Simulation summary

[r2SCAN with HSE06 band edges] ZrO2 (Pca21), Be on Zr's site (remark: further charges may be stable): ZPL energy for electron capture by the 0 charge state = 3.56 eV
[r2SCAN+rVV10 with HSE06 band edges] MgCdGe2As4 (I-4), Ge vacancy, site 2d at 0 0.5 0.75 (remark: further charges may be stable): ZPL energy for electron capture by the +2 charge state = 0.83 eV, dFC (electron capture, initial charge state +2) = 0.45 eV, mean phonon energy Eph for capture of an electron by the +2 charge state = 15 meV, HR factor S, lower limit (e⁻ capture, charge state +2) = 29.7, classical barrier for nonradiative electron capture in the +2 charge state = 0.08 eV, luminescence band maximum for radiative capture of an electron by the defect with charge +2 = 0.39 eV